First-principles data

Compound; Symmetry; Case; lab value; Method; Result
wurtzite aluminum nitride; P63mc; under uniaxial strain of +2% in the [11-20] direction; -; GGA-PBEsol; effective mass of electrons 0.29 m0
Bi2Se3 (bismuth selenide); Pnma; (100) face, 11.7 Å thick; bulk Bi2Se3 (tetradymite type, R-3m): band gap 0.28 eV; GGA-PBE; calculated smallest direct gap 1.052 eV
Pb2Cd(BO3)2; R-3; -; -; vdW-DF3-opt2; total magnetic moment per atom 0.00 μB/atom
Zr2PCl2; R-3m; wavelength: 633, thickness: 10; -; r2SCAN+rVV10; "b* component in CIE L*a*b* color space 1; C*_ab 5; solar absorption efficiency of a flat surface 48 %; daylight transmittance at a film thickness of 10 nm 47 %; width of the spectral range with hyperbolic behavior 1.37 eV; difference in %R between polarizations (λ = 633 nm) 8 points"